Within r²SCAN+rVV10, cubic PaCu3Se4 [P-43m, cubic] is found to have a unit cell volume of 196.6 Å³ and a number of atoms in the cell of 8.

Mg2Cd3SSe4 [R3m] was studied in PET-MAD-S 1.6 (machine-learned potential), where its volume of the unit cell (hexagonal axes, 30 atoms) equals 811.3 Å³.

hauerite (manganese disulfide) [Pa-3, cubic] was studied in B3LYP, where its conventional cell volume (12 atoms) equals 238.8 Å³ and its volume per atom equals 19.90 Å³.

Within optB86b-vdW, trigonal GaSCl [P-3m1, trigonal] is found to have a volume of the unit cell of 142.5 Å³, a number of formula units Z of 2 and a volume per atom of 23.75 Å³.

cubic Ag3Pt [Pm-3m, cubic] was studied in r2SCAN, where its unit cell volume (4 atoms) equals 66.66 Å³.

TaGe [F-43m] was studied in CHGNet 0.3.0 (machine-learned potential), where its cell volume V equals 207.4 Å³ and its number of atoms in the cell equals 8.

Within PBEsol, BaSrCdHg3 [R3m] is found to have a conventional cell volume (hexagonal axes) of 499.5 Å³ and a number of atoms in the cell of 18.

tetragonal Be2Pd2Sr [I4/mmm, tetragonal] was studied in PBEsol, where its cell volume V (Z = 2) equals 167.6 Å³.

YC [F-43m] was studied in optB88-vdW, where its unit cell volume equals 161.3 Å³, its number of atoms in the cell equals 8 and its volume per atom equals 20.16 Å³.

Within PBE, monoclinic AlScYN3 [P21, monoclinic] is found to have a volume of the conventional unit cell (12 atoms) of 166.9 Å³ and a volume per atom of 13.91 Å³.

Within PET-OMat-S (machine-learned potential), CaCd2Sb2 [P-3m1] is found to have a volume of the conventional unit cell of 147.6 Å³ and a number of atoms in the cell of 5.

cubic NiSc [Pm-3m, cubic] was studied in MACE-MPA-0 (machine-learned potential), where its volume of the conventional unit cell equals 32.01 Å³ and its number of atoms in the cell equals 2.

Within RPBE, beta-GaAlO3 [C2/m] is found to have a unit-cell volume (Z = 4) of 213.1 Å³.

Within MACE-MPA-0 (machine-learned potential), monoclinic Ga3AlIn6P4As6 [Pm, monoclinic] is found to have a volume of the conventional unit cell of 521.4 Å³, a number of formula units Z of 1 and a volume per atom of 26.07 Å³.

monoclinic HgGe2O5 [C2/c, monoclinic] was studied in r2SCAN, where its unit cell volume equals 375.0 Å³ and its number of atoms in the cell equals 32.

Within r²SCAN+U, orthorhombic NiBi2Ba2O6 [Ccc2, orthorhombic] is found to have a volume of the unit cell (44 atoms) of 806.5 Å³.

monoclinic GdK3F6 [P21/c, monoclinic] was studied in r2SCAN, where its volume of the unit cell equals 377.2 Å³ and its number of atoms in the cell equals 20.

Within PBEsol, orthorhombic Mo3C [Pnma, orthorhombic] is found to have a unit cell volume (16 atoms) of 201.4 Å³.

Within r2SCAN, orthorhombic Cd3Ni4Mg13Sm4 [Immm, orthorhombic] is found to have a volume of the conventional unit cell (48 atoms) of 1025 Å³.

Within r2SCAN, rhombohedral Re3NbS4Te4 [R3m, rhombohedral] is found to have a cell volume (hexagonal axes) of 808.2 Å³, a number of atoms in the cell of 36 and a volume per atom of 22.45 Å³.

cubic perovskite lanthanum aluminate was studied in LDA, where its unit cell volume equals 52.44 Å³ and its number of formula units Z equals 1.

monoclinic GaMoO3 [P21/m, monoclinic] was studied in CHGNet 0.3.0 (machine-learned potential) (remark: not the ground state), where its unit cell volume (10 atoms) equals 134.7 Å³.

Within r2SCAN, trigonal Mg2PbCl6 [P-31m, trigonal] is found to have a cell volume (9 atoms) of 227.2 Å³ and a volume per atom of 25.25 Å³.

tetragonal GaZnNb4 [P4/mcc, tetragonal] was studied in r2SCAN, where its unit cell volume equals 202.6 Å³ and its number of formula units Z equals 2.

Within LDA, 3R-NbSe2 [R3m] is found to have a unit-cell volume (hexagonal axes) of 186.0 Å³ and a number of formula units Z of 3.

trigonal SnGe6Si [P3m1, trigonal] was studied in PET-OMat-S (machine-learned potential), where its unit cell volume equals 200.1 Å³ and its number of formula units Z equals 1.

YPb3 [Pm-3m] was studied in mBEEF, where its unit cell volume equals 113.3 Å³ and its number of atoms in the cell equals 4.

Within r2SCAN, orthorhombic MgLi2SiS4 [Pmn21, orthorhombic] is found to have a volume of the unit cell of 322.4 Å³ and a number of formula units Z of 2.

monoclinic Al2BNP2 [Cm, monoclinic] was studied in PET-OMAD-S (machine-learned potential), where its volume of the conventional unit cell equals 165.8 Å³ and its number of formula units Z equals 2.

orthorhombic BiSnAu6 [Pmm2, orthorhombic] was studied in r2SCAN, where its unit cell volume equals 163.6 Å³ and its number of formula units Z equals 1.

hexagonal Sn2AgAuLi2 [P-6m2, hexagonal] was studied in RPBE+D3, where its unit cell volume equals 119.1 Å³ and its number of atoms in the cell equals 6.

rhombohedral MoV2B6 [R-3m, rhombohedral] was studied in PBEsol, where its volume of the conventional unit cell (hexagonal axes) equals 216.7 Å³ and its number of formula units Z equals 3.